- Ga2In6PtO8(1 1 1) slab in Fm-3m, cubic, terminated by 3 O over In3Ga: r²SCAN average surface stress (fxx + fyy)/2 (positive in tension) 1.6 N/m
- GaCoMn2C in P4/mmm, tetragonal: r²SCAN ωp 4.03 eV, Fermi-surface rms average of vF 4.11 ×10⁵ m/s, λ × ρ0 13.4 ×10⁻¹⁶ Ω m², lowest plasma frequency ωp 3.72 eV, maximum plasma frequency 4.18 eV, ρ0λ along the best axis 12.8 ×10⁻¹⁶ Ω m²